When YAu2InSe5 [P-1] is calculated with r2SCAN+rVV10, the energy relative to competing phases is 35 meV per atom.